DFT results

compound; functional; remark; result
a-GePTeSe (atomic ratio Ge:P:Te:Se = 30:10:43:17); r2SCAN+rVV10; a learned potential made the glass; "c_v (harmonic, 100 K) 0.193 J/g·K; c_v (harmonic, 150 K) 0.225 J/g·K; c_v (harmonic, 200 K) 0.241 J/g·K; c_v (harmonic, 250 K) 0.250 J/g·K; c_v (harmonic, 300 K) 0.255 J/g·K; c_v (harmonic, 400 K) 0.260 J/g·K"
amorphous Fe74Si14Zr12; r2SCAN meta-GGA; a learned potential made the glass; "c_v (harmonic, 500 K) 0.429 J/g·K; c_v (harmonic, 600 K) 0.433 J/g·K"